DFT results

Calculations on Li5Mg3MoO8F (R3, rhombohedral) with r²SCAN yield a bulk modulus B of 104 GPa.